At the r2SCAN level, Ge3P4 [P-43m] shows a conventional cell volume of 142.6 Å³ and a number of atoms in the cell of 7.

According to HSE06, Mg3Pt2In [P4/mmm] has a volume of the conventional unit cell (Z = 1) of 106.0 Å³ and a volume per atom of 17.67 Å³.

At the r2SCAN level, YPtSn [P-62m] shows a conventional cell volume (9 atoms) of 194.8 Å³.

At the PBEsol level, Sc2GaAlN4 [R3m] shows a unit cell volume (hexagonal axes, 24 atoms) of 240.4 Å³.

According to PET-OMat-S (machine-learned potential), ordered AlP0.6Sb0.4 [Imm2] has a cell volume (20 atoms) of 483.0 Å³.

According to r2SCAN, Na2CuAlAs2 [Ibam] has a cell volume V of 469.2 Å³, a number of formula units Z of 4 and a volume per atom of 19.55 Å³.

At the r2SCAN+rVV10 level, NaLuTe2 [R-3m] shows a unit-cell volume (hexagonal axes) of 360.4 Å³ and a number of atoms in the cell of 12.

At the SevenNet-l3i5 (machine-learned potential) level, Sn3GeSi10 [R3m] shows a unit cell volume (hexagonal axes, 42 atoms) of 992.9 Å³.

According to r2SCAN, GaBiO4 [Cmmm] has a cell volume of 141.0 Å³ and a number of atoms in the cell of 12.

At the optB86b-vdW level, AlSiTe3 [P-31m] shows a conventional cell volume (Z = 2) of 290.7 Å³ and a volume per atom of 29.07 Å³.

According to r2SCAN, columbium (Nb) [Cccm] has a cell volume V (12 atoms) of 221.7 Å³.

According to r2SCAN, Ca2Cu4AlSi3 [P-4m2] has a cell volume V of 162.5 Å³ and a number of formula units Z of 1.

At the r2SCAN level, Ag6In [C2/m] shows a volume of the unit cell (14 atoms) of 250.7 Å³ and a volume per atom of 17.91 Å³.

According to HSE06, Pb2Ti3O8 [C2/m] has a unit cell volume of 368.9 Å³ and a number of formula units Z of 2.

According to r2SCAN, Cu5CoAs2Se4 [P-6m2] has a conventional cell volume of 238.7 Å³ and a number of formula units Z of 1.

According to HSE06, InAlO3 [R3c] has a unit-cell volume (hexagonal axes, 30 atoms) of 304.2 Å³.

According to r2SCAN, Ni9Ga2Te [P4/mmm] has a unit-cell volume of 139.6 Å³ and a number of atoms in the cell of 12.

At the AM05 level, BIn3N3P [Amm2] shows a volume of the unit cell (Z = 2) of 238.4 Å³.

According to PBEsol, CaAuAs [P-62m] has a unit cell volume of 183.9 Å³ and a number of formula units Z of 3.

According to PBE, FeCu3Cd10 [P63/mmc] has a unit cell volume (28 atoms) of 539.3 Å³ and a volume per atom of 19.26 Å³.

According to LDA, NbNi6Ge [P-6m2] has a cell volume V (8 atoms) of 89.66 Å³ and a volume per atom of 11.21 Å³.

According to r2SCAN, Sr4In2N [I41/amd] has a unit-cell volume (28 atoms) of 841.1 Å³.

At the PET-MAD-S 1.6+D3(BJ) (machine-learned potential) level, xenon (Xe) [P63/mmc] shows a volume of the conventional unit cell of 116.7 Å³ and a number of atoms in the cell of 2.

According to PBEsol, Ni2AuIn4 [R-3m] has a volume of the conventional unit cell (hexagonal axes, Z = 3) of 406.0 Å³ and a volume per atom of 19.33 Å³.

At the LAK level, BeSnPAs [Cc] shows a unit-cell volume of 347.8 Å³, a number of formula units Z of 4 and a volume per atom of 21.74 Å³.

According to r2SCAN, KInO2 [I-42d] has a volume of the conventional unit cell (16 atoms) of 285.8 Å³.

At the rVV10 level, 1T-tantalum(IV) selenide shows a unit cell volume of 68.98 Å³, a number of atoms in the cell of 3 and a volume per atom of 22.99 Å³.

At the r2SCAN level, marshite (copper monoiodide) shows a cell volume of 218.5 Å³ and a number of formula units Z of 4.

According to vdW-DF3-opt2, rock-salt silver monoiodide has a unit cell volume (8 atoms) of 224.0 Å³ and a volume per atom of 27.99 Å³.

At the r2SCAN level, BaNbSbO6 [Cm] shows a unit cell volume (18 atoms) of 286.1 Å³.

According to HSE06, Cs2TaBr2Cl2I2 [Fmmm] has a volume of the unit cell (36 atoms) of 1417 Å³.

According to r2SCAN+U, kieserite-type NiSeO4·H2O has a unit cell volume of 373.3 Å³ and a number of atoms in the cell of 36.